Simulation summary

Formula & Space group & System & Functional & Remark & Result & experimental value \\
\hline
Ti3Mn2Ni5Sb5 & Imm2 & - & r2SCAN & - & density 7.42 g/cc; decomposition energy (negative if stable) 0 meV atom⁻¹; cohesion energy 4.31 eV atom⁻¹; D(E$_F$) 0.35 per eV per atom & - \\
C$_8$H$_4$Cl$_2$CuN$_2$S$_4$ & C2/m & - & r²SCAN+rVV10 & - & N(E$_F$) 0.21 per eV per atom & - \\
Sr2Pt4Sb3As & P-4m2 & - & r2SCAN & - & As 4s PDOS per atom integrated over occupied states 1.8; occupied As 4s band center relative to the Fermi level -11.15 eV; As 4p PDOS per atom integrated over occupied states 3.7; occupied As 4p band center relative to the Fermi level -3.90 eV & - \\
CaHfN2 & I41/amd & - & PET-OMAD-S (machine-learned potential) & - & frequency of the lowest Γ-point optical mode (negative values denote imaginary frequencies) -169.5 cm^-1 & - \\
ZnTe(110) [F$\bar{4}$3m] deposited on CaF$_2$(110) [Fm$\bar{3}$m] & - & - & r²SCAN+rVV10 with HSE06 band edges & - & valence band lineup (ZnTe measured from CaF$_2$) 5.30 eV; conduction band lineup (ZnTe measured from CaF$_2$) -2.16 eV & - \\
intermetallic BaSr$_2$Au & R$\bar{3}$m & - & r2SCAN & - & quadrupole asymmetry parameter for barium 0.00 & - \\
Cd$_4$OF$_6$ & P4$_2$/nmc & (001)-oriented surface & r2SCAN & - & E$_{surf}$ 0.70 J/m2 & - \\
titanium molybdenum antimonide (Ti$_6$MoSb$_2$) & P$\bar{6}$2m & - & r2SCAN & - & bulk elastic modulus 122 GPa & - \\
Li2CuNpSe4 & P2/m & - & r2SCAN & - & formation energy per atom -1.13 eV atom⁻¹ & - \\
a-C47Si46H7 (ρ = 2.672 g/cm³) & - & - & r²SCAN+rVV10 & a learned potential made the glass & harmonic lattice specific heat C$_V$ at 100 K 0.165 J/g·K; harmonic lattice specific heat C$_V$ at 150 K 0.337 J/g·K; harmonic lattice specific heat C$_V$ at 200 K 0.503 J/g·K; harmonic lattice specific heat C$_V$ at 250 K 0.647 J/g·K; harmonic lattice specific heat C$_V$ at 300 K 0.765 J/g·K; harmonic lattice specific heat C$_V$ at 400 K 0.936 J/g·K & - \\
nickelboussingaultite ((NH$_4$)$_2$Ni(SO$_4$)$_2$·6H$_2$O) & - & - & r²SCAN+U+rVV10 & - & nearest-neighbour bond length d(H–O) 0.98 angstrom; nearest-neighbour bond length d(N–H) 1.02 angstrom; nearest-neighbour bond length d(S–O) 1.47 angstrom; nearest-neighbour bond length d(Ni–O) 2.04 angstrom & - \\
TcI3Br & P21/m & - & r²SCAN+rVV10 & - & Tc spin moment magnitude (with SOC) 2.00 μ_B & - \\
CaYAsSe & R3m & - & r²SCAN+rVV10 and r²SCAN & signs depend on the cell's orientation & piezoelectric constant e$_{15}$ -0.13 C m⁻²; piezoelectric constant e$_{22}$ 0.08 C m⁻²; piezoelectric constant e$_{31}$ -0.01 C m⁻²; piezoelectric constant e$_{33}$ 0.07 C m⁻² & - \\
NbBO$_4$ & I4$_1$/amd & - & HSE06 & - & theoretical direct band gap 4.27 eV; theoretical E$_g$^SOC 4.24 eV & - \\
Zr$_2$Si on GaN(10$\bar{1}$0) & - & - & r2SCAN & - & specific interfacial energy 0.25 J/m2 & - \\
LaO(NO$_3$) & Pcca & - & r²SCAN+rVV10 & - & La RMS displacement per axis at 0 K 0.033 angstrom; N RMS displacement per axis at 0 K 0.056 angstrom; O RMS displacement per axis at 0 K 0.069 angstrom & - \\
Rb2TlGaSn4 & Cc & - & HSE06 & - & theoretical direct band gap 0.59 eV & - \\
As$_2$Se$_5$ & C2/m & - & rev-vdW-DF2 & doubtful & lattice parameter c 8.183 angstrom & - \\
BaY(BO$_3$)$_2$ & R$\bar{3}$ & - & r2SCAN & - & O 2p PDOS per atom integrated over occupied states 4.9; occupied O 2p band center relative to the Fermi level -2.57 eV & - \\
Y6C2PTe3 & C2/m & - & r2SCAN & - & C11 161 GPa; C12 43.8 GPa; C13 50.0 GPa; C22 162 GPa; C23 49.6 GPa; C33 158 GPa & - \\
rubidium magnesium phosphide (Rb$_4$MgP$_2$) & R$\bar{3}$m & at the lattice parameters of Rb$_4$CdP$_2$ & SevenNet-0 (machine-learned potential) & - & frequency of the lowest Γ-point optical mode (negative values denote imaginary frequencies) 38.85 cm^-1 & - \\
ordered Ba$_{0.75}$Ca$_{0.25}$Se & P4/mmm & - & r²SCAN+rVV10 & - & mean atomic volume 33.8 Å³ per atom & - \\
Dy3CuGeS7 & P63 & - & r2SCAN & 4f levels left out & theoretical direct band gap 2.13 eV & - \\
gold bismuth arsenide (Au$_2$BiAs) & R$\bar{3}$m & - & r2SCAN & - & N(E$_F$) 0.41 per eV per atom & - \\
PrCd(100) [Pm$\bar{3}$m]/SrMoO$_4$(001) [I4$_1$/a] & - & - & r²SCAN+rVV10 with HSE06 band edges & this method failed a lab check: a barrier's change between two metals on one substrate; 4f levels left out & Schottky barrier height for electrons 0.42 eV; Schottky barrier height for holes 4.77 eV & - \\
CaCo2In5 & Immm & - & r2SCAN & - & density 6.96 g/cc & - \\
KCe(SO$_4$)$_2$·H$_2$O & P2$_1$/c & - & r²SCAN+U & - & hydrostatic pressure coefficient of the energy gap -3.6 meV/GPa; theoretical slope of E$_g$ versus the natural logarithm of volume 0.11 eV; theoretical derivative of the smallest direct gap with respect to ln V 0.19 eV; slope of ln(magnetic moment) vs. ln(volume) 0.02; bulk modulus −V(∂P/∂V) 30.3 GPa & - \\
amorphous SiO$_2$–In$_3$Pt interface & - & - & r²SCAN with HSE06 band edges & a learned potential made the glass; doubtful & Schottky barrier height for holes 5.238 eV & - \\
cesium zinc neptunium sulfide (CsZnNpS$_3$) & Cmcm & - & r²SCAN+rVV10 & - & magnetization 0.28 T & - \\
intermetallic Zn$_3$InGa$_3$ & P6$_3$/mmc & - & r2SCAN & - & ε$_2$^inter(3 eV) 8.3; ε$_2$^inter(5 eV) 1.6 & - \\
cubic CdS & F$\bar{4}$3m & - & r2SCAN & - & temperature coefficient of the band gap at 300 K -0.47 meV/K; zero-point renormalisation (ZPR) of E$_g$ -96 meV; band-gap renormalisation ΔE$_g$ at T = 300 K -196 meV; E$_g$(300 K) − E$_g$(0 K) -100 meV; average ion-clamped dielectric constant 5.50 & electronic permittivity = 5.27 (zincblende) \\
Si2H2Cl4 & P21/c & at 4 GPa & MVS & - & theoretical E$_g$ (direct) 5.254 eV & - \\